First-principles data

We ran GGA-PBEsol on Mn4Co4CN (P4/mmm, No. 123) and found that its unit cell volume (Z = 1) is 102.2 Å³.

When Sc2RhGa2 (C2/m, No. 12) is calculated with r²SCAN, the cell volume is 366.0 Å³ and the number of formula units Z is 4.